When trigonal InAlPSb (P3m1, trigonal) is calculated with GGA-PBEsol, the theoretical band gap is 0.00 eV.

When SrCaGa6 (Imm2) is calculated with r²SCAN+rVV10, the theoretical band gap is 0.00 eV.